Calculated properties

trigonal As2Mn2Zn [P-3m1]
functional: HSE06+D3
remark: D3 may have made this false
theoretical Eg: 1.06 eV